We ran r2SCAN meta-GGA on skutterudite IrAs₃ (temperature: 300 K) and found that its isotopically pure lattice thermal conductivity is 25 W/(m·K), its volumetric heat capacity at constant volume is 1.98 MJ/(m³ K), its mode-heat-capacity-weighted average anharmonic linewidth as a percentage of frequency is 0.21 and its third-order force as a percentage of the second-order force for classical thermal displacements is 11.